Calculated properties

TiZr$_2$As$_2$ in P4/mbm; r²SCAN; electrons per atom (filled shells, Zr 4d) 3.3; band centre from the Fermi level (filled shells, Zr 4d) -2.70 eV; electrons per atom (filled shells, Ti 3d) 2.9; band centre from the Fermi level (filled shells, Ti 3d) -1.60 eV; electrons per atom (filled shells, As 4s) 1.5; band centre from the Fermi level (filled shells, As 4s) -12.26 eV
Ir$_2$Y$_3$La$_2$ in C2/m; r²SCAN; electrons per atom (filled shells, La 5d) 2.3; band centre from the Fermi level (filled shells, La 5d) -1.78 eV; electrons per atom (filled shells, La 4f) 0.2; band centre from the Fermi level (filled shells, La 4f) -1.90 eV; electrons per atom (filled shells, Y 4d) 1.9; band centre from the Fermi level (filled shells, Y 4d) -1.92 eV
GaTi$_6$As$_2$ in P$\bar{6}$2m; r²SCAN; electrons per atom (filled shells, As 4s) 1.5; band centre from the Fermi level (filled shells, As 4s) -11.97 eV; electrons per atom (filled shells, As 4p) 3.9; band centre from the Fermi level (filled shells, As 4p) -4.10 eV
CuV$_3$P$_6$O$_{24}$ in R3; r²SCAN; electrons per atom (filled shells, Cu 3d) 8.8; band centre from the valence band top (filled shells, Cu 3d) -3.36 eV; electrons per atom (filled shells, V 3d) 2.9; band centre from the valence band top (filled shells, V 3d) -4.41 eV; electrons per atom (filled shells, P 3p) 1.0; band centre from the valence band top (filled shells, P 3p) -5.21 eV
Pd$_4$TiZr$_2$As$_4$ in Pm; r²SCAN; electrons per atom (filled shells, Zr 4d) 3.0; band centre from the Fermi level (filled shells, Zr 4d) -2.95 eV; electrons per atom (filled shells, Ti 3d) 2.9; band centre from the Fermi level (filled shells, Ti 3d) -2.16 eV; electrons per atom (filled shells, Pd 4d) 9.2; band centre from the Fermi level (filled shells, Pd 4d) -3.70 eV
CuPtLa$_2$As$_2$O$_2$ in P$\bar{4}$m2; r²SCAN; electrons per atom (filled shells, O 2p) 4.7; band centre from the Fermi level (filled shells, O 2p) -3.94 eV
Cd$_2$MgBr$_6$ in C2/m; r2SCAN+rVV10; electrons per atom (filled shells, Cd 4d) 10; band centre from the valence band top (filled shells, Cd 4d) -7.04 eV; electrons per atom (filled shells, Br 4p) 5.6; band centre from the valence band top (filled shells, Br 4p) -1.51 eV
NiCaSi$_2$ in R$\bar{3}$m; r²SCAN; electrons per atom (filled shells, Ni 3d) 8.9; band centre from the Fermi level (filled shells, Ni 3d) -2.59 eV; electrons per atom (filled shells, Si 3p) 3.2; band centre from the Fermi level (filled shells, Si 3p) -3.59 eV
Np$_3$ScRb$_4$Te$_8$ in R$\bar{3}$m; r2SCAN+rVV10; electrons per atom (filled shells, Rb 4p) 6.0; band centre from the valence band top (filled shells, Rb 4p) -11.75 eV; electrons per atom (filled shells, Sc 3d) 1.6; band centre from the valence band top (filled shells, Sc 3d) -2.29 eV; electrons per atom (filled shells, Np 6d) 1.9; electrons per atom (filled shells, Np 5f) 4.2
K3Na3CoBr8 in R-3m; r2SCAN+U+rVV10; electrons per atom (filled shells, K 3p) 6.0; band centre from the valence band top (filled shells, K 3p) -11.89 eV; electrons per atom (filled shells, Co 3d) 7.2; band centre from the valence band top (filled shells, Co 3d) -3.08 eV; electrons per atom (filled shells, Br 4p) 5.7; band centre from the valence band top (filled shells, Br 4p) -1.11 eV
ZnNi$_2$Zr$_2$ in Immm; r²SCAN; electrons per atom (filled shells, Zr 4d) 3.3; band centre from the Fermi level (filled shells, Zr 4d) -2.16 eV; electrons per atom (filled shells, Ni 3d) 8.8; band centre from the Fermi level (filled shells, Ni 3d) -2.44 eV; electrons per atom (filled shells, Zn 3d) 9.9; band centre from the Fermi level (filled shells, Zn 3d) -7.38 eV
HgBeTe2 in I-42d; r2SCAN+rVV10; electrons per atom (filled shells, Hg 5d) 10; band centre from the valence band top (filled shells, Hg 5d) -6.95 eV; electrons per atom (filled shells, Te 5s) 1.6; band centre from the valence band top (filled shells, Te 5s) -11.34 eV; electrons per atom (filled shells, Te 5p) 4.5; band centre from the valence band top (filled shells, Te 5p) -2.61 eV
NbMnLaCaO$_6$ in Pc; r2SCAN+U; electrons per atom (filled shells, La 5d) 1.2; band centre from the valence band top (filled shells, La 5d) -4.04 eV; electrons per atom (filled shells, La 4f) 0.2; band centre from the valence band top (filled shells, La 4f) -3.01 eV; electrons per atom (filled shells, Mn 3d) 5.2; band centre from the valence band top (filled shells, Mn 3d) -2.40 eV
Ba2Sr2Sn15 in R-3m; r²SCAN; electrons per atom (filled shells, Ba 5p) 6.0; band centre from the Fermi level (filled shells, Ba 5p) -14.40 eV; electrons per atom (filled shells, Sn 5s) 1.6; band centre from the Fermi level (filled shells, Sn 5s) -6.88 eV; electrons per atom (filled shells, Sn 5p) 2.7; band centre from the Fermi level (filled shells, Sn 5p) -2.73 eV
Cr$_2$K$_3$P$_3$S$_{12}$ in P2$_1$/c; r2SCAN+rVV10; electrons per atom (filled shells, K 3p) 6.0; band centre from the valence band top (filled shells, K 3p) -12.97 eV; electrons per atom (filled shells, Cr 3d) 4.7; band centre from the valence band top (filled shells, Cr 3d) -1.86 eV; electrons per atom (filled shells, P 3p) 2.8; electrons per atom (filled shells, S 3p) 4.6
Nb$_4$MnO$_{12}$ in P1; r2SCAN+U; electrons per atom (filled shells, Mn 3d) 4.8; band centre from the valence band top (filled shells, Mn 3d) -3.91 eV; electrons per atom (filled shells, Nb 4d) 2.5; band centre from the valence band top (filled shells, Nb 4d) -3.65 eV; electrons per atom (filled shells, O 2p) 4.8; band centre from the valence band top (filled shells, O 2p) -2.47 eV
C$_{16}$H$_{12}$Cl$_4$N$_2$O$_2$ in C2/c; r2SCAN+rVV10; electrons per atom (filled shells, C 2p) 2.6; band centre from the valence band top (filled shells, C 2p) -5.70 eV; electrons per atom (filled shells, H 1s) 0.6; band centre from the valence band top (filled shells, H 1s) -6.60 eV; electrons per atom (filled shells, O 2p) 4.7; band centre from the valence band top (filled shells, O 2p) -3.35 eV
La2AgAu in Pm; r²SCAN; electrons per atom (filled shells, La 5d) 2.2; band centre from the Fermi level (filled shells, La 5d) -1.87 eV; electrons per atom (filled shells, La 4f) 0.1; band centre from the Fermi level (filled shells, La 4f) -1.92 eV; electrons per atom (filled shells, Ag 4d) 9.7; band centre from the Fermi level (filled shells, Ag 4d) -5.34 eV
sodium calcium phosphate in Cmcm; r²SCAN; electrons per atom (filled shells, P 3p) 1.1; band centre from the valence band top (filled shells, P 3p) -4.75 eV; electrons per atom (filled shells, O 2p) 5.2; band centre from the valence band top (filled shells, O 2p) -2.45 eV
Cs$_6$TeBr$_4$ in Cmcm; r2SCAN+rVV10; electrons per atom (filled shells, Br 4p) 5.8; band centre from the valence band top (filled shells, Br 4p) -2.87 eV
Pt$_4$HfScGe$_2$ in Amm2; r²SCAN; electrons per atom (filled shells, Ge 4s) 1.4; band centre from the Fermi level (filled shells, Ge 4s) -10.00 eV; electrons per atom (filled shells, Ge 4p) 3.0; band centre from the Fermi level (filled shells, Ge 4p) -4.72 eV
Sn$_6$Ir$_4$Hf in I$\bar{4}$2m; r²SCAN; electrons per atom (filled shells, Sn 5p) 2.6; band centre from the Fermi level (filled shells, Sn 5p) -4.14 eV
Gd2(SO4)3 in R-3c; r²SCAN; electrons per atom (filled shells, O 2p) 4.9; band centre from the valence band top (filled shells, O 2p) -2.62 eV
ZnAuAg in Cm; r²SCAN; electrons per atom (filled shells, Ag 4d) 9.9; band centre from the Fermi level (filled shells, Ag 4d) -5.10 eV; electrons per atom (filled shells, Au 5d) 9.8; band centre from the Fermi level (filled shells, Au 5d) -4.87 eV; electrons per atom (filled shells, Zn 3d) 10; band centre from the Fermi level (filled shells, Zn 3d) -7.80 eV